Crystal	Space group	Theory	Result
GaInB2N4	R3m	PET-OMAD-S (machine-learned potential)	unit cell volume (hexagonal axes) 226.3 Å³; number of formula units Z 3
ZnSi2O5	Pc	r2SCAN meta-GGA	volume of the unit cell 860.2 Å³; number of formula units Z 8
BaAg2S2	P-3m1	PET-OMAD-S (machine-learned potential)	cell volume V 114.7 Å³; number of formula units Z 1
Cs3CuF6	P-1	r2SCAN meta-GGA	cell volume V (10 atoms) 204.3 Å³; volume per atom 20.43 Å³
CuMoTi6	Pmmm	MACE-MPA-0 (machine-learned potential)	cell volume V 128.7 Å³; number of formula units Z 1
braggite (Pt3PdS4)	-	HSE06 hybrid DFT	volume of the conventional unit cell (16 atoms) 274.6 Å³
ZrSe3	P21/m	rVV10	cell volume (8 atoms) 198.3 Å³; volume per atom 24.79 Å³
AlNbO4	Pnc2	revPBE0	volume of the conventional unit cell (Z = 2) 121.8 Å³